Computed values

1. Mn2Ge in P63/mmc: r²SCAN cell volume (Z = 2) 86.52 Å³, volume per atom 14.42 Å³
2. orthorhombic GaIr₂O₆ in #65: r²SCAN cell volume 376.6 Å³, number of atoms in the cell 36
3. tetragonal Ba₂FeO₂F₂ in #139: PBEsol cell volume (14 atoms) 228.4 Å³
4. hexagonal Bi₂Ti₂PoS₄ in #187: r²SCAN+D4 cell volume (9 atoms) 217.0 Å³, volume per atom 24.11 Å³
5. orthorhombic AgAu₄Zn₈ in #25: r²SCAN cell volume 205.5 Å³, number of atoms in the cell 13
6. orthorhombic GdPdAl in #62: r²SCAN cell volume 241.8 Å³, number of formula units Z 4
7. Ti3In in Pm-3m: r²SCAN cell volume 74.76 Å³, number of atoms in the cell 4
8. orthorhombic Cs₂AgAuCl₅F in #42: PBEsol cell volume (Z = 4) 1083 Å³
9. monoclinic Ta₂NbTe₆ in #8: PBE+D3(BJ) cell volume (18 atoms) 451.8 Å³
10. tetragonal Ac₂NOBr in #119: SevenNet-0 (machine-learned potential) cell volume (10 atoms) 251.1 Å³
11. B2 cadmium telluride: OFR2 cell volume 51.70 Å³, number of formula units Z 1
12. double perovskite Cs₂TlAgBr₆: SCAN cell volume (40 atoms) 1372 Å³
13. ZrNbAg2 in Amm2: r²SCAN cell volume 148.6 Å³, number of formula units Z 2
14. monoclinic Rb₃BP₂ in #15: r²SCAN+rVV10 cell volume (24 atoms) 763.0 Å³
15. orthorhombic V₂Co₃ in #63: PET-OMat-S (machine-learned potential) cell volume 230.9 Å³, number of atoms in the cell 20, volume per atom 11.54 Å³
16. tetragonal MnPtAg in #107: MACE-MPA-0 (machine-learned potential) cell volume (6 atoms) 98.10 Å³
17. tetragonal Cd₂SnGeAs₄ in #121: PET-MAD-S 1.6 (machine-learned potential) cell volume 429.1 Å³, number of formula units Z 2
18. hexagonal zirconium nitride in #194: r²SCAN cell volume 48.27 Å³, number of formula units Z 2
19. tetragonal Sc₅Co₄Cu in #123: PET-OMat-S (machine-learned potential) cell volume 156.2 Å³, number of atoms in the cell 10, volume per atom 15.62 Å³
20. InAlP2 in I-42d: PBE cell volume (16 atoms) 374.4 Å³, volume per atom 23.40 Å³
21. monoclinic TaOI₂Cl in #12: r²SCAN+rVV10 cell volume (Z = 4) 566.0 Å³, volume per atom 28.30 Å³
22. monoclinic KNa₂POS₃ in #8: r²SCAN cell volume 351.6 Å³, number of formula units Z 2
23. rock-salt ScN in Fm-3m: HSE06 cell volume (Z = 4) 90.48 Å³
24. alpha-tungsten hexachloride: r²SCAN+rVV10 cell volume (hexagonal axes) 520.7 Å³, number of atoms in the cell 21